DFT results

## TlPa3O8 (R-3m), (0001) face
r2SCAN+rVV10 results
specific surface energy: 0.37 J/m^2